Simulation summary

NdPaSe4 in C2/m, no. 12 by r2SCAN+rVV10 => effective mass of electrons along the crystallographic b axis 2.6 m_0, electron m* (∥ c) 3.8 m_0